1. Al2As2InN (Cm), (010) facet, film thickness 5.6 Å: r²SCAN+D3(BJ) surface electron affinity (EA) 4.3 eV
2. GaCl2 (gallium(II) chloride) (Pnna): r²SCAN+rVV10 electron effective mass along the b axis 0.79 m_0, electron effective mass m_e* along the a direction 0.91 m_0, electron effective mass along [001] 1.3 m_0
3. WMoS4 (P-6m2): hybrid DFT (HSE06) calculated smallest direct gap 1.90 eV; vs observed: Mo0.5W0.5S2 (alloy, P63/mmc): smallest direct gap = 1.86 eV (300 K, A exciton transition energy, exciton binding not added)
4. CuIn4AlSe8 (P-42m): r²SCAN+rVV10 and r²SCAN second-order elastic constant C11 53.4 GPa, second-order elastic constant C12 30.0 GPa, second-order elastic constant C13 30.6 GPa, second-order elastic constant C33 52.4 GPa, second-order elastic constant C44 26.9 GPa, second-order elastic constant C66 28.6 GPa
5. O9P2Ti2 (P21/c): DFT (PBEsol) (remark: doubtful) hole effective mass (harmonic mean over directions) 7.002 m_0
6. BaAl4S7 (Pmn21), Al on S's site, site 4b at 0.25 0.17 0.03: hybrid DFT (HSE06) (remark: further charges may be stable) (3+/+) charge transition level above the VBM 1.50 eV, (3+/+) charge transition level below the CBM 2.65 eV, (+/-) charge transition level above the VBM 2.45 eV, (+/-) charge transition level below the CBM 1.70 eV, (-/3-) charge transition level above the VBM 3.53 eV, (-/3-) charge transition level below the CBM 0.62 eV
7. Li4O5U (I4/m), chlorine-for-oxygen substitution, 8h position, fractional coordinates 0.09, 0.71, 0, optimal growth conditions for forming this defect: r²SCAN with HSE06 band edges defect formation energy E^f for a mid-gap Fermi level 1.19 eV
8. Y4CPb2 (I4/mmm): DFT (r2SCAN) crystallographic density D_x 6.986 g/cm³, mean nearest-neighbor separation 2.672 Å, lattice parameter a 4.813 Å, lattice parameter c 16.05 Å, average of the 9 shortest interatomic distances from the Pb site 3.346 Å
9. AlO6Sb2 (P321): DFT (r2SCAN) σ_abs/V for a small spherical nanoparticle in water at λ = 400–700 nm 6.8 μm²/μm³, σ_abs/V for a small spherical nanoparticle in water at λ = 700–1350 nm 23 μm²/μm³
10. GeNb2O6 (Cc), arsenic-for-germanium substitution: hybrid DFT (HSE06) (remark: further charges may be stable) (+/0) charge transition level above the VBM 2.34 eV, (+/0) charge transition level below the CBM 0.35 eV
11. AlLaMgNi (Amm2): DFT (r2SCAN) calculated band gap 0.0 eV
12. BaInLi (I4/mmm): DFT (r2SCAN) nearest-neighbour In–In distance 2.93 Å, Li–In nearest-neighbor distance 2.94 Å, Ba–In nearest-neighbor distance 3.66 Å
13. F6GdK3 (P21/c): r²SCAN+D4 (remark: the highest of several in any direction; with HSE06's ε∞) LO phonon frequency at Γ 444 1/cm
14. Al2AsPSe8 (C2): SevenNet-0+D3(BJ) (machine-learned potential) G_VRH 8.61 GPa, polycrystalline Young's modulus (Hill) 23.37 GPa, Voigt-Reuss-Hill Poisson ratio ν_VRH 0.357, polycrystalline P-wave velocity 2.964 km/s, polycrystalline transverse sound velocity 1.398 km/s, elastic-constant Debye temperature T_D 160.5 K
15. BS5Y6 (C2/m): DFT (r2SCAN) spectral reflectance R(λ) at 450 nm 19 %, spectral reflectance R(λ) at 550 nm 26 %, spectral reflectance R(λ) at 633 nm 34 %, spectral reflectance R(λ) at 650 nm 35 %
16. I6KLuRb2 (Fm-3m): r²SCAN+rVV10 effective mass of electrons 1.20 m_0
17. FeHf2Ir9 (P4/mmm): DFT (r2SCAN) formation enthalpy -0.6 eV atom⁻¹
18. Pnma Sb2S3(100)/I4/mmm Ba4As2O(001) heterostructure: r²SCAN+rVV10 with HSE06 band edges valence band offset of Sb2S3 with respect to Ba4As2O -1.25 eV, conduction band offset of Sb2S3 with respect to Ba4As2O -0.60 eV
19. ZrPd3/Si(111) Schottky junction: DFT (r2SCAN) interfacial energy 0.75 J/m^2
20. Ba(BF4)2 (barium tetrafluoroborate) (C2/m), boron-site vacancy: hybrid DFT (HSE06) (2-/3-) charge transition level above the VBM 5.70 eV, (2-/3-) charge transition level below the CBM 4.92 eV
21. C24H20N6O2 (P-1): r²SCAN+rVV10 second-order elastic constant C45 -4.5 GPa, second-order elastic constant C46 3.9 GPa, second-order elastic constant C56 -2.8 GPa
22. F6K2MgNa (Fm-3m): DFT (r2SCAN) 3p-projected electron count per K site in the occupied bands 6.0, occupied K 3p band centre relative to E_F -9.51 eV, 2p-projected electron count per F site in the occupied bands 5.7, occupied F 2p band centre relative to E_F -1.05 eV
23. ordered Cs0.5K0.5HI2 (I422), under 0.5 GPa pressure: DD-RSH-CAM calculated band gap 6.0 eV
24. CaPdIn (Pnma): DFT (r2SCAN) F_vib(50 K) 22 meV/atom, F_vib(100 K) 16 meV/atom, F_vib(200 K) -9 meV/atom, F_vib(298 K) -46 meV/atom, F_vib(600 K) -204 meV/atom, F_vib(1000 K) -472 meV/atom